First-principles data

Crystal & Symmetry & Functional & CIELAB lightness & CIE a* & CIE 1976 b* coordinate & C* value in CIELAB color space \\
\hline
Sr₂ZrIrO₆ & Fm-3m & r2SCAN meta-GGA & 43 & -1 & -7 & 8 \\
La₂MgPd & P4/mmm & r2SCAN meta-GGA & 77 & 0.00 & -1 & 1 \\
Y₃RhAg₂ & P-3m1 & r2SCAN meta-GGA & 71 & 5 & 4 & 7 \\
CaLaPd4 & F-43m & r2SCAN meta-GGA & 76 & 10 & 4 & 11 \\
Ti₃PO₂ & P-3m1 & r2SCAN meta-GGA & 85 & 0.00 & 8 & 8 \\
Ti₄Mo₃Rh & Pmmm & r2SCAN meta-GGA & 80 & 1 & 3 & 3 \\
LaIr2B2N & I4/mmm & r2SCAN meta-GGA & 71 & 2 & -3 & 4 \\
La₂ScS₃ & P-3m1 & r2SCAN meta-GGA & 71 & 14 & 43 & 45 \\
Sr₂InGa₃Al₄ & P-4m2 & r2SCAN meta-GGA & 81 & 2 & -4 & 5 \\
Ti₂ReHg & P4/mmm & r2SCAN meta-GGA & 75 & 2 & -6 & 6 \\
RhIrPt & P3m1 & r2SCAN meta-GGA & 91 & 0.00 & 2 & 2 \\
ScMg₂Rh₂ & Cmmm & r2SCAN meta-GGA & 79 & 3 & 13 & 13 \\
La₂CoGe & P2₁/m & r2SCAN meta-GGA & 74 & 2 & -1 & 2 \\
La₂Mg₁₆Al & R3m & r2SCAN meta-GGA & 88 & 2 & 2 & 3 \\
Sr₂RhPd₄Sb₃ & P-4m2 & r2SCAN meta-GGA & 77 & 0.00 & 21 & 21 \\
Rh₅AgZn₆ & Immm & r2SCAN meta-GGA & 79 & -1 & 2 & 3 \\
Ba2PdPaO6 & P4/mmm & r2SCAN meta-GGA & 47 & 22 & 17 & 28 \\
Y₂Zn₃In₃ & Pmmm & r2SCAN meta-GGA & 87 & -1 & 1 & 1 \\
MgIrCuGa & F-43m & r2SCAN meta-GGA & 78 & 6 & 12 & 14 \\
AgAu₇Ga₃ & C2/m & r2SCAN meta-GGA & 89 & 0.00 & 5 & 5 \\
TaNb₁₂Rh₃ & Pmmm & r2SCAN meta-GGA & 85 & -1 & 2 & 2 \\
VNiPt₂ & Pmmn & r2SCAN meta-GGA & 87 & 0.00 & 0.00 & 1 \\
La₃Mg₃Pd₂Au & P-62m & r2SCAN meta-GGA & 81 & 1 & 12 & 12 \\
K₂Hg₂Bi & Immm & r2SCAN+rVV10 & 78 & -4 & 5 & 7 \\
Ti₃Rh₂Pd₃ & P-62m & r2SCAN meta-GGA & 76 & 2 & -2 & 3 \\
TiVWMo & F-43m & r2SCAN meta-GGA & 78 & -1 & 1 & 1 \\
Ca₄SnBi₂ & C2/m & r2SCAN+rVV10 & 72 & 3 & -1 & 3 \\
Nb₁₀Ge₆P & P-31m & r2SCAN meta-GGA & 77 & 4 & 4 & 5 \\
Sr₂AgGe₂Si & Fmmm & r2SCAN meta-GGA & 72 & -2 & -3 & 4 \\
La₅Cu₂Ga₃Al₁₅ & I4mm & r2SCAN meta-GGA & 81 & 3 & 1 & 3 \\
TiNi4Ga3 & P4/mmm & r2SCAN meta-GGA & 77 & -3 & -2 & 3 \\
Ca₃Mg₇Ir₄ & C2/m & r2SCAN meta-GGA & 80 & 0.00 & 1 & 1 \\